Calculated properties

## LiNiZn$_{2}$ in #225
DFT-PBEsol results
conventional cell volume (16 atoms): 193.2 Å³